{"compound": "Sr2GaN", "space_group": "Pnma", "method": "Boltzmann equation in the hybrid HSE06", "remark": "without scattering by electrons; metallic, and in good metals electrons carry most of the heat; the lattice part leaves out scattering by electrons, so may be too high", "ratio of the largest to the smallest principal lattice thermal conductivity at 300 K calculated with the HSE06 hybrid functional": 1.37, "κ_L along the lowest-κ_L direction (HSE06, 300 K) [W/(m·K)]": 1.47, "average lattice thermal conductivity at 300 K from the Boltzmann transport equation (HSE06) [W/(m·K)]": 1.65}